Compound & Symmetry & Theory & Remark & net spin moment [Bohr magnetons per atom] \\
\hline
tetragonal Sr$_2$Cr$_2$O$_5$N & P4/mmm & r2SCAN+U & - & 0.00 \\
orthorhombic RhCo$_3$Ni$_2$ & Amm2 & optB88-vdW & - & 1.19 \\
monoclinic Tl$_2$BaPuBr$_8$ & P2/m & r2SCAN+rVV10 & - & 0.00 \\
rhombohedral ZnBe$_3$Te$_4$ & R3m & r²SCAN & - & 0.00 \\
tetragonal Fe$_3$CoSn$_8$ & P422 & BEEF-vdW & not the ground state & 0.50 \\
HfNiRuGa & F-43m & r²SCAN & - & 0.15 \\
orthorhombic LaCo$_3$P$_2$ & Pmmn & r²SCAN & - & 0.23 \\
Ca3Cu2O4Cl2 & I4/mmm & r²SCAN & - & 0.00 \\